formula; symmetry; system; method; remark; specific surface energy [J m⁻²]
In2Ga2PSb3; P3m1; (11-20) surface, 8.7 Å film; r2SCAN+D3(BJ)-ATM; -; 0.52
Cu2GeS2Se; Imm2; (010) surface, 5.6 Å film; GAM; doubtful: it includes the strain energy of another functional's geometry; 0.27
barium zinc pyrophosphate (BaZnP2O7); No. 2; (100) facet, O-terminated, with O and BaZnO beneath; DFT-r2SCAN; -; 0.64
KInSe2; I-42d; (110) surface; DFT-r2SCAN; -; 0.35
P2O3F4; Cmcm; (102) surface; r2SCAN+rVV10; -; 0.09
TaPt8; No. 139; (001) facet, 3.9 Å slab; DFT (LDA); doubtful: it includes the strain energy of another functional's geometry; 2.84
CsK8Br; No. 139; (112) facet; r2SCAN+rVV10; -; 0.15
In8Ga3AlAs12; No. 1; (010) facet; DFT-r2SCAN; -; 0.61
cubic BAs; F-43m; (210) surface; DFT-r2SCAN; may be polar; 1.83
CaLaAsSe; No. 160; (11-20) facet, 6.4 Å slab; DFT-PBEsol; -; 1.10
ordered Hf0.5Ti0.5N; No. 123; (001) facet; DFT-r2SCAN; -; 1.63
RuIr2; No. 164; (10-10) facet, terminated by a half layer of Ru, with Ir beneath; DFT-r2SCAN; -; 3.14